Computed values

Q: What does r2SCAN give for orthorhombic barium uranium sulfide Ba₃US₇ (Imm2, #44) (remark: the magnetic order is undecided)?
A: The magnetic moment is 2.00 μB/formula unit.

Task: estimate the r2SCAN result for triiron tetraselenide (Fe$_{3}$Se$_{4}$) (C2/m).
Answer: net magnetic moment 0.00 μB per formula unit

Task: estimate the r2SCAN+rVV10 result for CsHgMnCl$_{5}$ (Imma).
Answer: total spin moment 0.00 μB/formula unit

Task: estimate the r2SCAN result for Y$_{2}$PtO$_{5}$ (Pbcn).
Answer: total spin moment per formula unit 0.00 μB

Task: estimate the r2SCAN+SOC result for CaCrMoO6 (Cm) (remark: another spin order may be lower).
Answer: magnetic moment per formula unit 2.00 μB

Task: estimate the r2SCAN+D4 result for GaAlSe$_{2}$ (P$\bar{3}$m1).
Answer: net magnetic moment 0.00 μB/formula unit

Task: estimate the r2SCAN+rVV10 result for Hf$_{2}$Hg$_{2}$B$_{3}$ (P$\bar{3}$m1).
Answer: magnetic moment 0.00 μB/formula unit

Q: What does r2SCAN give for AlB2-type uranium diboride (remark: the magnetic order is undecided)?
A: The net magnetic moment is 1.20 μB per formula unit.

Q: What does vdW-DF3-opt2 give for Sr$_{4}$ScSbS$_{4}$ (I4/m)?
A: The net moment per formula unit is 0.00 μB.

Q: What does PBEsol give for Sr$_{2}$ZrCrO$_{6}$ (P4/mmm) (remark: another spin order may be lower)?
A: The magnetic moment per formula unit is 2.0 μB.

Task: estimate the LDA result for NpN (Fm-3m) (remark: another spin order may be lower).
Answer: net magnetic moment 2.61 μB/formula unit

Q: What does rev-vdW-DF2 give for Ga$_{5}$As$_{3}$Te$_{3}$ (Pmm2)?
A: The total magnetic moment is 0.00 μB per formula unit.

Q: What does PBEsol give for VFe$_{2}$Pt$_{2}$ (C2/m) (remark: doubtful)?
A: The magnetic moment is 4.48 μB per formula unit.

Q: What does LDA give for B2 CoFe?
A: The net moment per formula unit is 4.27 μB.

Task: estimate the LDA result for W$_{3}$Mn (Cmmm) (remark: another spin order may be lower).
Answer: net moment 1.49 μB/formula unit

Q: What does r2SCAN+U give for Li2PaPuCl8 (P-1)?
A: The magnetic moment per formula unit is 7.00 μB.

Q: What does r2SCAN+rVV10 give for Cs$_{4}$PtSn$_{9}$ (Cmme)?
A: The magnetic moment is 0.00 μB/formula unit.

Task: estimate the r2SCAN result for ZrAu (P4mm) (remark: the magnetic order is undecided).
Answer: net magnetic moment 0.00 μB per formula unit

Q: What does r2SCAN give for CuZn$_{2}$AlSe$_{4}$ (Pmn2$_{1}$)?
A: The magnetic moment is 0.00 μB/formula unit.

Q: What does r2SCAN give for PtCuBe$_{4}$ (F$\bar{4}$3m)?
A: The total magnetic moment is 0.00 μB/formula unit.

Q: What does r2SCAN give for CsIr3O6 (P-31m) (remark: the magnetic order is undecided)?
A: The net magnetic moment is 0.65 μB per formula unit.

Task: estimate the HSE06 result for SrBe(PO$_{4}$)(OH) (P2$_{1}$/c).
Answer: net moment per formula unit 0.00 μB

Task: estimate the r2SCAN result for ReSbO$_{6}$ (Fm$\bar{3}$m).
Answer: net moment 0.00 μB/formula unit

Q: What does r2SCAN give for SrFeRhP2 (I-4m2)?
A: The magnetic moment is 0.00 μB/formula unit.

Task: estimate the HSE06 result for LaYO$_{2}$(O$_{2}$) (P2$_{1}$/m).
Answer: net magnetic moment 0.00 μB per formula unit

Task: estimate the HSE06 result for calcium hafnate (CaHfO$_{3}$) (Ima2).
Answer: net moment 0.00 μB/formula unit

Task: estimate the EV93 result for AgCoCl$_{3}$ (Cmc2$_{1}$) (remark: not the ground state).
Answer: net moment 3.00 μB/formula unit

Q: What does optB86b-vdW give for InSbS$_{4}$ (P2/m)?
A: The net moment is 0.00 μB/formula unit.

Q: What does r2SCAN give for Rh$_{2}$Cd$_{5}$ (Pbam)?
A: The total magnetic moment is 0.00 μB per formula unit.

Task: estimate the mBJ result for Cu$_{4}$FeSi$_{2}$S$_{7}$ (C2) (remark: not the ground state).
Answer: net magnetic moment 4.00 μB per formula unit

Q: What does r2SCAN give for Rh$_{5}$Pt$_{2}$ (I4/mmm)?
A: The total spin moment is 0.00 μB/formula unit.

Task: estimate the r2SCAN result for FeNi$_{2}$Rh (P4/mmm).
Answer: net moment per formula unit 5.50 μB